{"formula": "PtS", "sg": "P42/mmc", "case": "interstitial Cu, in the growth that favours it most", "xc": "r²SCAN with HSE06 band edges", "defect formation energy E^f for a mid-gap Fermi level [eV]": 1.23}
{"formula": "SrLuCuS3", "sg": "Cmcm", "case": "Mg on Lu's site, in the growth that favours it most", "xc": "r²SCAN with HSE06 band edges", "defect formation energy E^f for a mid-gap Fermi level [eV]": 0.02}